First-principles data

crystal  symmetry  theory  result
Hf2CO  I41/amd  DFT-PBEsol  unit cell volume 190.9 Å³; number of atoms in the cell 16
ScWGe2  Pbam  DFT-r2SCAN  unit cell volume (Z = 12) 829.0 Å³
La₃CuO₆  P2/m  r2SCAN+U  unit cell volume (10 atoms) 148.7 Å³
Sb₂S₃  Pnma  PBE+D3(BJ)  unit cell volume 468.2 Å³; number of formula units Z 4
Sc₄Pd₂CuIn  R-3m  DFT-r2SCAN  unit cell volume (hexagonal axes, 24 atoms) 450.0 Å³; volume per atom 18.75 Å³
HfSiC2  P3m1  DFT-PBE  unit cell volume 106.1 Å³; number of formula units Z 2; volume per atom 13.26 Å³
Sr3Bi2  R-3c  r2SCAN+rVV10  unit cell volume (hexagonal axes) 1366 Å³; number of formula units Z 6
GaB₃N₃P  Pmm2  GFN1-xTB (tight binding)  unit cell volume 96.04 Å³; number of formula units Z 1